DFT results

| compound | space group | system | theory | remark | result | experimental value |
|---|---|---|---|---|---|---|
| Sn2NbTe2 | I4/mmm, tetragonal | - | vdW-DF2 | - | lowest optical phonon at the zone centre (negative if imaginary) 38.36 cm⁻¹ | - |
| SrPbTi2O6 | Pmm2, orthorhombic | - | DFT-PBEsol | - | lowest optical phonon at the zone centre (negative if imaginary) 61.58 cm⁻¹ | - |
| MgMoN2 | P63/mmc | +1.6% biaxial strain in the (11-20) plane | DFT (r2SCAN) | - | lowest optical phonon at the zone centre (negative if imaginary) 114.3 cm⁻¹; mean lattice thermal conductivity at 300 K 44.10 W/(m K); lattice thermal conductivity across the c axis at 300 K 54.39 W/(m K); lattice thermal conductivity along the c axis at 300 K 23.52 W/(m K); mean lattice thermal conductivity at 300 K with a single isotope of each element 51.97 W/(m K) | - |
| Pd5Al7 | I4mm, tetragonal | - | DFT-PBEsol | - | lowest optical phonon at the zone centre (negative if imaginary) 108.5 cm⁻¹ | - |
| stannite Ag2ZnGeS4 | - | - | SG4 | - | lowest optical phonon at the zone centre (negative if imaginary) 43.92 cm⁻¹ | - |
| SrCr2C2 | I4/mmm, tetragonal | - | DFT (r2SCAN) | - | lowest optical phonon at the zone centre (negative if imaginary) 74.87 cm⁻¹ | - |
| NbCoNiAl | F-43m, cubic | - | DFT (r2SCAN) | - | lowest optical phonon at the zone centre (negative if imaginary) 178.3 cm⁻¹ | - |
| Ni2NbPO7 | Cm, monoclinic | - | DFT-PBEsol | not the ground state | lowest optical phonon at the zone centre (negative if imaginary) 79.15 cm⁻¹ | - |
| AgBrCl | P21/m | - | rVV10 | - | lowest optical phonon at the zone centre (negative if imaginary) 29.85 cm⁻¹ | - |
| AlB2-type HfB2 | - | -1% uniaxial strain along [1-100] | DFT-PBEsol | - | lowest optical phonon at the zone centre (negative if imaginary) 448.0 cm⁻¹ | - |
| PtRh2Al4 | Cmmm, orthorhombic | - | PET-OMat-S (machine-learned potential) | - | lowest optical phonon at the zone centre (negative if imaginary) 107.3 cm⁻¹ | - |
| SNF | P-42_1c, tetragonal | at 4 GPa | rVV10 | - | lowest optical phonon at the zone centre (negative if imaginary) 66.12 cm⁻¹ | - |
| Ti3MoSi2 | Fmm2, orthorhombic | +2% uniaxial strain along [010], other dimensions held | MACE-MPA-0 (machine-learned potential) | - | lowest optical phonon at the zone centre (negative if imaginary) 97.96 cm⁻¹ | - |
| BaMgTl2Cl6 | R-3, rhombohedral | - | MACE-MPA-0 (machine-learned potential) | - | lowest optical phonon at the zone centre (negative if imaginary) 33.38 cm⁻¹ | - |
| NaAg2TlCl6 | R3, rhombohedral | - | DFT-PBEsol | - | lowest optical phonon at the zone centre (negative if imaginary) 37.40 cm⁻¹ | - |
| Mg2Cd3S2Te3 | Imm2, orthorhombic | - | PET-MAD-S 1.6+D3(BJ) (machine-learned potential) | - | lowest optical phonon at the zone centre (negative if imaginary) 31.77 cm⁻¹ | - |
| Zn4Hg2Se4TeS | Cm, monoclinic | - | PET-MAD-S 1.6 (machine-learned potential) | - | lowest optical phonon at the zone centre (negative if imaginary) 21.83 cm⁻¹ | - |
| LuH2Cl | R-3m, rhombohedral | on the lattice of LuH2Br | r2SCAN+D3(BJ) | - | lowest optical phonon at the zone centre (negative if imaginary) 48.83 cm⁻¹ | - |
| NbRh3 | Pm-3m, cubic | -3% biaxial strain in the (110) plane | HSE12 | - | lowest optical phonon at the zone centre (negative if imaginary) 140.7 cm⁻¹ | - |
| HfSiO4 | I41/a | on the lattice of TiSiO4 | DFT-PBEsol | - | lowest optical phonon at the zone centre (negative if imaginary) 163.3 cm⁻¹; mean electronic relative permittivity 4.326; long-wavelength refractive index (mean over directions) 2.080; birefringence (extraordinary less ordinary index) 0.002 | unstrained HfSiO4 (phase not stated): electronic permittivity = 3.8 |
| CuAg3Si2Se6 | P1, triclinic | - | DFT (r2SCAN) | - | lowest optical phonon at the zone centre (negative if imaginary) 26.19 cm⁻¹ | - |
| CIN | R3m, rhombohedral | at 3 GPa | r2SCAN+D3(BJ) | - | lowest optical phonon at the zone centre (negative if imaginary) 170.4 cm⁻¹ | - |
| RbCdCl3 | P6_3/mmc, hexagonal | -1.5% biaxial strain in the (10-10) plane | PET-OMat-S (machine-learned potential) | - | lowest optical phonon at the zone centre (negative if imaginary) -28.12 cm⁻¹ | - |
| Mn3Pb | P6_3/mmc, hexagonal | - | DFT-PBEsol | - | lowest optical phonon at the zone centre (negative if imaginary) 21.11 cm⁻¹ | - |